{"compound": "LiYNpS4", "space_group": "Imma, #74", "method": "r2SCAN+rVV10", "electric field gradient (EFG) Vzz at lithium nuclei [×10²¹ V/m²]": -0.026, "Li quadrupolar asymmetry parameter ηQ": 0.60, "Li quadrupolar coupling magnitude [MHz]": 0.025, "highest Li NQR frequency [MHz]": 0.013, "electric field gradient (EFG) Vzz at yttrium nuclei [×10²¹ V/m²]": 1.62, "Y quadrupolar asymmetry parameter ηQ": 0.60}
{"compound": "Nb2SnC MAX phase", "method": "r2SCAN", "product of resistivity and electron mean free path along the least favourable axis [×10⁻¹⁶ Ω m²]": 20.8}
{"compound": "Sc2MnCo2", "space_group": "Immm, #71", "method": "r2SCAN", "Sc 3d orbital occupancy per atom": 1.9, "occupied Sc 3d band center relative to the Fermi level [eV]": -1.85, "Mn 3d orbital occupancy per atom": 5.7, "occupied Mn 3d band center relative to the Fermi level [eV]": -2.50, "Co 3d orbital occupancy per atom": 8.0, "occupied Co 3d band center relative to the Fermi level [eV]": -1.80}
{"compound": "TiGe", "space_group": "Cmcm, #63", "system": "on the lattice of ZrGe", "method": "TM", "density of states within about 0.2 eV of the Fermi energy [states/eV per atom]": 0.648, "mean magnitude of the group velocity on the Fermi surface [10⁵ m/s]": 2.452}
{"compound": "ZnIn2Se2S2", "space_group": "P1, #1", "system": "Li on the Zn site (LiZn), in the growth that favours it most", "method": "r2SCAN+rVV10 with HSE06 band edges", "remark": "further charges may be stable", "formation energy at the VBM for charge state +1 [eV]": 1.88, "formation energy at the VBM for charge state 0 [eV]": 1.28, "formation energy at the VBM for charge state -1 [eV]": 1.70}
{"compound": "CaNi4O8", "space_group": "R-3m, #166", "system": "-1.5% uniaxial strain along [0001], other dimensions held", "method": "r2SCAN", "highest spin magnetic moment among all atomic sites [μB]": 1.685, "strain energy per atom [meV per atom]": 1.146, "σ_uniaxial (tensile > 0) [GPa]": -2.055}
{"compound": "Y11Ge10", "space_group": "I4/mmm, #139", "method": "r2SCAN", "spectral width of the hyperbolic region [eV]": 0.00, "chroma in the L*a*b* color space": 2, "L* value": 75, "colour coordinate a*": -1, "b* value": 1, "lowest principal plasma energy [eV]": 1.15}
{"compound": "CuMnP2O7", "space_group": "C2, #5", "method": "r2SCAN+U", "O 2p orbital occupancy per atom": 4.9, "normalized first moment of the occupied O 2p projected density of states about the VBM [eV]": -4.52}
{"compound": "Ba2TlInBr5Cl", "space_group": "P1", "method": "r2SCAN", "average volume per atom [Å^3/atom]": 42}
{"compound": "Ba2UBe2As4", "space_group": "C2/m, #12", "method": "HSE06", "calculated band gap in one spin channel [eV]": 0.85}
{"compound": "Ca2CuAu", "space_group": "Cmmm", "method": "SevenNet-0 (machine-learned potential)", "K0 [GPa]": 45}
{"compound": "Mg5Pd10Si16", "space_group": "F-43m, #216", "system": "free holes", "method": "HSE06 + spin-orbit coupling", "thermopower S with 1e+18 carriers/cm³ at 900 K [μV/K]": -47, "thermopower S with 1e+19 carriers/cm³ at 900 K [μV/K]": -47, "thermopower S with 1e+20 carriers/cm³ at 900 K [μV/K]": -45, "thermopower S with 1e+21 carriers/cm³ at 900 K [μV/K]": -23}